Computed values

## PtCaP<sub>2</sub> in P2/m, monoclinic
HSE06 results
calculated VBM–CBM gap: 0.00 eV

## cobalt diselenide (CoSe<sub>2</sub>) in C2/m, monoclinic
r2SCAN results
bulk modulus K: 98 GPa

## Ru<sub>2</sub>CeCP in Cmcm, orthorhombic
r²SCAN+rVV10 results
shear modulus: 86 GPa
tensile modulus: 225 GPa

## CaCuSn in F-43m
r2SCAN results
volume per atom: 23.5 A^3/atom

## calcium sulfate (CaSO<sub>4</sub>) in P6<sub>4</sub>22, hexagonal, at 300 K
r2SCAN results
median v<sub>g</sub> (heat carriers): 3.4 km s⁻¹

## Hf4S3Se5 in P3m1, Te substituting for Se (site 4 of 5), 1 in 20
r²SCAN+D3(BJ) results
substitution energy: 0.99 eV

## PdRhGe in Pnma, orthorhombic
r2SCAN results
elastic tensor component C<sub>44</sub>: 42.8 GPa
elastic tensor component C<sub>55</sub>: 51.3 GPa
elastic tensor component C<sub>66</sub>: 81.8 GPa

## Na2Li2IrO4 in C2/m
r²SCAN shifted to the HSE06 gap results
refractive index n at 8° from [010] (λ = 589 nm): 0.86
principal index of refraction at λ = 589 nm with vibration direction 8° from c: 1.83
refractive index at 589 nm nearly parallel to a*: 1.94

## Zr3Ni8Cu in R3m
r2SCAN results
V<sub>zz</sub>(Cu): -0.29 ×10²¹ V/m²
Cu quadrupolar asymmetry parameter η<sub>Q</sub>: 0.00
magnitude of e²qQ/h at the Cu site: 1.52 MHz
max. NQR freq. (Cu): 0.758 MHz

## Pt<sub>9</sub>Sc<sub>5</sub>Ge<sub>7</sub> in P-6, hexagonal
r2SCAN results
average Bader charge of Sc: 1.66 e
average Bader charge of Pt: -1.01 e
average Bader charge of Ge: 0.12 e

## PtHfSSe<sub>3</sub> in P3m1, trigonal, +3% biaxial strain in the (0001) plane
rVV10 results
volume per atom: 24.3 A^3/atom

## LaY7O12 in C2/c, Zr on La's site, in the growth that favours it most
r²SCAN with HSE06 band edges results
remark: further charges may be stable
formation energy (E<sub>F</sub> = E<sub>g</sub>/2): -1.34 eV

## Ti<sub>5</sub>Si<sub>3</sub> deposited on Si(111), with interfacial Mg
r²SCAN with HSE06 band edges results
remark: this method failed its lab check
n-type Schottky barrier: 0.33 eV
p-type Schottky barrier: 0.79 eV

## Al<sub>7</sub>BN<sub>8</sub> in Cm, monoclinic, N antisite on the Al site, site 4b at 0.26 0.25 0.51
r²SCAN with HSE06 band edges results
remark: further charges may be stable
zero-phonon energy for electron capture at a centre of charge +1: 2.56 eV
reorganisation energy λ for electron capture by a centre of charge +1: 1.08 eV
mean phonon energy E<sub>ph</sub> for capture of an electron by the +1 charge state: 74 meV
lower limit of the Huang-Rhys parameter for electron capture at q = +1: 14.6
classical electron capture barrier for charge state +1: 0.51 eV
photoluminescence peak energy for radiative recombination of a conduction-band electron with the defect in charge state +1: 1.48 eV

## Au<sub>2</sub>AgCa in P4/mmm, tetragonal
r2SCAN results
partial DOS of Ca 3d states at E<sub>F</sub> per eV and Ca atom: 0.31
partial DOS of Ag 4d states at E<sub>F</sub> per eV and Ag atom: 0.024
partial DOS of Au 5d states at E<sub>F</sub> per eV and Au atom: 0.044

## C<sub>12</sub>H<sub>22</sub>Si<sub>2</sub> in P2<sub>1</sub>/c, monoclinic
r²SCAN+rVV10 results
hole effective mass along b: 3.6 mₑ
valence-band hole effective mass at an angle of 6° to the reciprocal axis c*: 4.4 mₑ
hole effective mass at 6° from the a axis: 12 mₑ

## kesterite CZTSe in I-4, tetragonal
HSE06 results
calculated VBM–CBM gap: 0.80 eV
measured: band gap = 1.05 eV (kesterite, 300 K, direct)

## Au<sub>4</sub>Rb<sub>5</sub> in P2<sub>1</sub>/c, monoclinic
r2SCAN results
ρλ figure of merit along the worst transport axis: 99.2 ×10⁻¹⁶ Ω m²

## C<sub>12</sub>H<sub>12</sub>S<sub>4</sub> in P2<sub>1</sub>/c, monoclinic, at 4 GPa
rVV10 results
effective mass of electrons: 5.98 mₑ

## In<sub>2</sub>O<sub>3</sub> glass, O self-interstitial, mean over sites
r2SCAN results
remark: the same calculation in HSE06 failed its lab check; a learned potential made the glass
donor level (+1/0) above E<sub>v</sub>: 0.12 eV
acceptor level (0/-1) above E<sub>v</sub>: 1.55 eV
double acceptor level (-1/-2) above E<sub>v</sub>: 0.80 eV
transition level (0/-2) above E<sub>v</sub>: 1.17 eV

## Ba2Al2O5 in P4/mmm, at 10 GPa
PBE0 results
calculated direct band gap: 3.367 eV

## TiHfN<sub>2</sub>S in I4mm, tetragonal, +0.5% biaxial strain in the (001) plane
AM05 results
calculated direct band gap: 0.640 eV

## IrCd<sub>2</sub>Li<sub>3</sub>O<sub>6</sub> in C2/m, monoclinic, 193Ir Mössbauer spectrum
r2SCAN results
Ir IS vs. Ir metal: 0.02 mm/s

## Na3HoEr2Te6 in C2/m, monoclinic
r²SCAN+rVV10 results
volume per atom: 30.6 A^3/atom